Computed values

Task: estimate the LDA result for tetragonal CdSrO2 (P4/mmm).
Answer: calculated E$_{gap}$ 0.00 eV